DFT results

## LiMgGeS$_{3}$ [P$\bar{3}$1m]
r2SCAN+rVV10 results
density ρ: 2.97 g cm⁻³
ΔE vs. competing phases: -11 meV/atom
E$_{coh}$: 3.95 eV/atom
experimental value: LiMgGeS3 (phase not stated): density = 2.953 g/cm³ (calculated from X-ray cell)

## Nb$_{4}$GaSiC$_{2}$ [P$\bar{6}$m2]
r2SCAN results
C$_{abs}$/V of a small sphere in water (400–700 nm): 12 μm²/μm³
C$_{abs}$/V of a small sphere in water (700–1350 nm): 4.8 μm²/μm³

## Sn in place of Si at the interface of C54-TiSi2(111) on Si(001), 1.12×10¹⁴ per cm²
r2SCAN results
remark: an idealized interface; this method failed its lab check
energy change on moving the impurity from bulk silicon to the interface: -0.46 eV
impurity segregation energy at the interface with respect to bulk TiSi$_{2}$ (C54): -1.25 eV
energy cost of moving the dopant from bulk silicon into bulk C54-phase TiSi$_{2}$: 0.79 eV
Schottky barrier height change for electrons relative to the clean interface: -0.01 eV

## Y$_{3}$CoGe$_{7}$ [Amm2]
r2SCAN results
N(E$_{F}$): 0.32 per eV per atom

## ordered Si$_{3.5}$Ge$_{1.5}$C$_{2}$ [P1], point defect Vac$_{C}$ (q = 0) (site 2 of 4), 28-atom cell
HSE06 results
mean density of states in a window of roughly ±0.4 eV centred on E$_{F}$: 0.081 states/eV per atom

## NpH$_{2}$Br [R$\bar{3}$m]
r2SCAN+rVV10 results
ΔE$_{f}$: -1.06 eV/atom

## ordered Mg$_{0.75}$Cd$_{0.25}$S(110) slab [P$\bar{4}$3m], MgCdS$_{2}$ termination above Mg$_{2}$S$_{2}$ and, on the other side, Mg$_{2}$S$_{2}$ termination above MgCdS$_{2}$
r2SCAN results
γ$_{avg}$: 0.62 J/m²
E − E$_{VBM}$ of occupied surface states: 0.23 eV
mean direction-averaged surface stress (tensile positive): 0.0 N/m

## Ba$_{3}$SiO$_{5}$(112) [I4/mcm]/ZrO$_{2}$(110) [Pca2$_{1}$] heterojunction, fit 2
r2SCAN+rVV10 with HSE06 band edges results
valence band step from ZrO$_{2}$ to Ba$_{3}$SiO$_{5}$: 1.76 eV
conduction band step from ZrO$_{2}$ to Ba$_{3}$SiO$_{5}$: 1.19 eV

## Mg2GaBiO6 [R3], -1.5% biaxial strain in the (10-10) plane
r2SCAN results
lowest Γ-point phonon frequency excluding acoustic modes (imaginary reported as negative): 183.8 cm-1
mean high-frequency relative permittivity: 4.533
directionally averaged long-wavelength refractive index: 2.129

## ordered Ba$_{0.5}$Ca$_{0.5}$O [Pmma]
r2SCAN results
V/N: 17.6 Å3/atom

## Ti$_{3}$GeO$_{8}$ [Pmmm]
HSE06 results
calculated band gap: 3.12 eV

## Ca$_{2}$Al$_{2}$Se$_{5}$ [P$\bar{3}$m1]
r2SCAN+rVV10 results
energy separation between the two highest valence bands: 0.00 eV